When τ-B₆Co₂₁Mo₂ is calculated with r2SCAN meta-GGA, the Cv (T = 50 K) is 70 J/(mol K), the Cv (T = 100 K) is 276 J/(mol K), the Cv (T = 200 K) is 510 J/(mol K), the Cv (T = 298 K) is 606 J/(mol K), the Cv (T = 600 K) is 690 J/(mol K) and the Cv (T = 1000 K) is 710 J/(mol K).
When C₆H₄N₁₀S₂Zn [#15] is calculated with r2SCAN+rVV10, the Cv (T = 50 K) is 76 J/(mol K), the Cv (T = 100 K) is 145 J/(mol K), the Cv (T = 200 K) is 223 J/(mol K), the Cv (T = 298 K) is 285 J/(mol K), the Cv (T = 600 K) is 414 J/(mol K) and the Cv (T = 1000 K) is 488 J/(mol K).